At the r²SCAN+rVV10 level, AsSe4Sn5 in I4/m shows an unscreened plasma energy of the conduction electrons of 3.86 eV, a lowest principal unscreened plasma frequency of 3.64 eV, a lowest-energy plasmon of 15.73 eV, a solar energy absorption of an opaque layer of 41 %, a visible transmittance T_vis at a film thickness of 10 nm of 8 % and an energy width ΔE of the hyperbolic window of 0.00 eV.
At the DFT (r2SCAN) level, As2CsRh2 in I4/mmm shows an unscreened plasma energy of the conduction electrons of 3.27 eV, a lowest principal unscreened plasma frequency of 1.36 eV, a solar energy absorption of an opaque layer of 62 %, a visible transmittance T_vis at a film thickness of 10 nm of 34 % and an avg. Im ε_inter for λ from 800 to 2500 nm of 7.8.
According to DFT (r2SCAN), AsP3S4Y8 in R-3m has an unscreened plasma energy of the conduction electrons of 4.79 eV, a lowest principal unscreened plasma frequency of 4.60 eV, a lowest-energy plasmon of 1.83 eV, a transparency bandwidth above the plasmon resonance of 0.37 eV, a solar energy absorption of an opaque layer of 48 % and a visible transmittance T_vis at a film thickness of 10 nm of 82 %.
At the DFT (r2SCAN) level, Ga8SnZn6 in R-3 shows an unscreened plasma energy of the conduction electrons of 6.99 eV, a lowest principal unscreened plasma frequency of 5.36 eV, a lowest-energy plasmon of 13.35 eV, a −Re(ε)/Im(ε) at a wavelength of 633 nm of 1.4, a solar energy absorption of an opaque layer of 14 % and a visible transmittance T_vis at a film thickness of 10 nm of 9 %.
At the DFT (r2SCAN) level, NdO4Pd2 in I41/a shows an unscreened plasma energy of the conduction electrons of 2.30 eV, a lowest principal unscreened plasma frequency of 0.53 eV, a solar energy absorption of an opaque layer of 71 %, a visible transmittance T_vis at a film thickness of 10 nm of 80 %, an energy width ΔE of the hyperbolic window of 0.36 eV and an avg. Im ε_inter for λ from 800 to 2500 nm of 3.9.
At the DFT (r2SCAN) level, CaMoP2Ru in I-4m2 shows an unscreened plasma energy of the conduction electrons of 3.10 eV, a lowest principal unscreened plasma frequency of 1.68 eV, a lowest-energy plasmon of 19.82 eV, a solar energy absorption of an opaque layer of 51 %, a visible transmittance T_vis at a film thickness of 10 nm of 36 % and an energy width ΔE of the hyperbolic window of 0.00 eV.
At the DFT (r2SCAN) level, Y3Ir2Sn3 in Cmcm shows an unscreened plasma energy of the conduction electrons of 2.98 eV, a lowest principal unscreened plasma frequency of 2.32 eV, a lowest-energy plasmon of 15.01 eV, a solar energy absorption of an opaque layer of 50 %, a visible transmittance T_vis at a film thickness of 10 nm of 32 % and an energy width ΔE of the hyperbolic window of 0.00 eV.
At the DFT (r2SCAN) level, Pd5Rh4Si4 in I4/m shows an unscreened plasma energy of the conduction electrons of 3.37 eV, a lowest principal unscreened plasma frequency of 3.18 eV, a lowest-energy plasmon of 18.84 eV, a −Re(ε)/Im(ε) at a wavelength of 633 nm of 0.13, a solar energy absorption of an opaque layer of 40 % and a visible transmittance T_vis at a film thickness of 10 nm of 26 %.